Simulation summary

With r²SCAN, we obtain for HfIr₆InB (hafnium iridium indium boride) (No. 123) a theoretical density of 18.49 g/cc, an energy above the lowest-energy combination of other phases of 13 meV atom⁻¹, an E_coh per atom of 6.96 eV per atom and a Fermi-level density of states of 0.39 per eV per atom. With r2SCAN+rVV10, we obtain for melt-quenched amorphous Hf-Sr-Si-Zr-O (cation ratio Hf:Sr:Si:Zr = 59:24:10:7) (remark: a learned potential made the glass) a density (d) of 7.053 g/cc, a tensile modulus of 95.183 GPa, a mean cation coordination number of 6.050, an average bond distance of 2.201 angstrom and a formation energy of -3.570 eV per atom. With r2SCAN+rVV10, we obtain for melt-quenched amorphous Si₁₉.₄₃O₅₅.₄₈Na₁₇.₆₇Ca₃.₈₉Mg₂.₈₃Al₀.₇₁ (remark: a learned potential made the glass; the cells have voids) a mass per unit volume of 2.54 g/cc. Calculations on the Y-Pt-Bi compound Y₁₀Pt₅Bi (No. 125) with BEEF-vdW yield a theoretical density of 8.38 g/cc, an energy above the lowest-energy combination of other phases of 24 meV atom⁻¹ and a Fermi-level density of states of 1.03 per eV per atom. With r2SCAN+D3(BJ), we obtain for S3 Sb1 Zn1 (No. 12) a theoretical density of 4.069 g/cc, an average nearest-neighbor distance of 2.367 angstrom, a lattice parameter a of 6.316 angstrom, a cell parameter along the b axis of 12.51 angstrom, a c-axis length of 6.021 angstrom and a cell angle beta (conventional cell) of 103.5 degrees. With r²SCAN, we obtain for amorphous cobalt-niobium-boron (65 at.% Co, 16 at.% Nb and 19 at.% B) (remark: a learned potential made the glass) a density (d) of 8.443 g/cc, a mean coordination number of 12.225, an average bond distance of 2.490 angstrom and a formation energy of -0.035 eV per atom. With r²SCAN, we obtain for Ag1 Co1 Mo1 Si1 V1 Zn1 (No. 1) a theoretical density of 8.38 g/cc, an energy above the lowest-energy combination of other phases of 93 meV atom⁻¹ and a Fermi-level density of states of 0.54 per eV per atom. Calculations on sulvanite-type copper tantalum telluride with r2SCAN+rVV10 yield a theoretical density of 7.13 g/cc, an energy above the lowest-energy combination of other phases of -70 meV atom⁻¹ and an E_coh per atom of 4.14 eV per atom. With r²SCAN, we obtain for the Li-Mg-Co-Sn compound LiMgCo₃Sn₃ (No. 164) a theoretical density of 6.68 g/cc, an E_coh per atom of 3.41 eV per atom and a Fermi-level density of states of 0.414 per eV per atom. Calculations on Pb8Sn7IrTe16 (Cm) with r2SCAN+rVV10 yield a theoretical density of 7.59 g/cc, an energy above the lowest-energy combination of other phases of 97 meV atom⁻¹, an E_coh per atom of 3.33 eV per atom and a Fermi-level density of states of 0.19 per eV per atom. With r²SCAN, we obtain for F2 O2 Sr2 (No. 12) a theoretical density of 4.32 g/cc, an energy above the lowest-energy combination of other phases of 9 meV atom⁻¹ and an E_coh per atom of 5.00 eV per atom. With r²SCAN, we obtain for the Ba-Pd-Zn compound Ba₂PdZn₆ (No. 164) a theoretical density of 6.16 g/cc. Calculations on Al2 F1 K1 O6 Sb2 (No. 155) with r²SCAN yield a theoretical density of 3.53 g/cc and an E_coh per atom of 4.96 eV per atom. With r2SCAN+rVV10, we obtain for Dy6MgSc2HfS14 (P2/m) a theoretical density of 5.69 g/cc, an energy above the lowest-energy combination of other phases of 20 meV atom⁻¹ and a Fermi-level density of states of 0.08 per eV per atom. Calculations on RhPdBi6 (Pmmn) with r²SCAN yield a theoretical density of 10.35 g/cc, an energy above the lowest-energy combination of other phases of 21 meV atom⁻¹, an E_coh per atom of 3.05 eV per atom and a Fermi-level density of states of 0.38 per eV per atom. Calculations on Ti2VC3 (P-3m1) with r²SCAN yield a theoretical density of 5.22 g/cc, an energy above the lowest-energy combination of other phases of 15 meV atom⁻¹, an E_coh per atom of 6.99 eV per atom and a Fermi-level density of states of 0.35 per eV per atom. Calculations on amorphous Fe63P18Si14B5 with r²SCAN (remark: a learned potential made the glass) yield a mass per unit volume of 6.49 g/cc. Calculations on orthorhombic magnesium germanium nitride with r2SCAN+rVV10 yield a theoretical density of 4.44 g/cc, an energy above the lowest-energy combination of other phases of -261 meV atom⁻¹ and an E_coh per atom of 4.65 eV per atom. In experiments on it, the density is 4.41 g/cm³ (X-ray density, X-ray powder diffraction). Calculations on the Zr-Ag-Au compound Zr₆AgAu₂ (No. 69) with PBEsol yield a theoretical density of 9.44 g/cc, an energy above the lowest-energy combination of other phases of 31 meV atom⁻¹ and a Fermi-level density of states of 0.56 per eV per atom. Calculations on LaInO (lanthanum indium oxide) (No. 129) with r²SCAN yield a theoretical density of 6.02 g/cc, an energy above the lowest-energy combination of other phases of 74 meV atom⁻¹, an E_coh per atom of 5.29 eV per atom and a Fermi-level density of states of 0.47 per eV per atom. Calculations on Cr₂SiO₄ (chromium(II) orthosilicate) (No. 132) with r2SCAN+U yield a theoretical density of 3.91 g/cc and an energy above the lowest-energy combination of other phases of 116 meV atom⁻¹. With LDA, we obtain for ordered Hg₀.₅Zn₀.₅I₂ (No. 82) a theoretical density of 6.04 g/cc and an energy above the lowest-energy combination of other phases of 0 meV atom⁻¹. Calculations on V2CrCo (P4/mmm) with r²SCAN yield a theoretical density of 7.30 g/cc. Calculations on melt-quenched amorphous Ta-Al-Zr-O (cation ratio Ta:Al:Zr = 68:16:16) with r2SCAN+rVV10 (remark: a learned potential made the glass) yield a mass per unit volume of 6.98 g/cc.